Q: What does r2SCAN meta-GGA give for Hf3Y4Si3O18 (Cm)?
A: The unit cell volume is 673.8 Å³ and the number of atoms in the cell is 56.

Task: estimate the r2SCAN meta-GGA result for RhMnAs (P-62m).
Answer: cell volume (9 atoms) 135.1 Å³ and volume per atom 15.01 Å³

Task: estimate the r2SCAN meta-GGA result for AlGa2P2Sb (Imm2).
Answer: unit cell volume (12 atoms) 275.4 Å³

Task: estimate the r2SCAN meta-GGA result for Pt2La5 (C2/c).
Answer: unit-cell volume (Z = 4) 881.4 Å³